Calculated properties

Calculations on triclinic BeInF5 (P-1, No. 2) with r2SCAN+rVV10 yield a magnetic moment per formula unit of 0.00 μB.
With DFT-r2SCAN, we obtain for triclinic Na2Ca5I12 (P-1, No. 2) a total spin moment of 0.00 μB per formula unit.
With r2SCAN+rVV10, we obtain for triclinic TlGaSn2Te6 (P1, No. 1) a magnetic moment of 0.00 μB per formula unit.
Calculations on hexagonal TiWC2 (P63/mmc, No. 194) with DFT-r2SCAN yield a net moment per formula unit of 0.00 μB.
With DFT-PBEsol, we obtain for monoclinic Ru2Ir2Co3 (Cm, No. 8) (remark: another spin order may be lower) a net magnetic moment of 4.85 μB per formula unit.
With DFT-r2SCAN, we obtain for tetragonal Ba2Pd3O4Cl2 (I4/mmm, No. 139) (remark: the magnetic order is undecided) a magnetic moment per formula unit of 0.40 μB.
With optB86b-vdW, we obtain for rhombohedral GeSi2Te3 (R3m, No. 160) a magnetic moment per formula unit of 0.00 μB.
Calculations on Sc2HfCuP3 (P-6m2) with DFT-PBE yield a total magnetic moment of 0.00 μB/formula unit.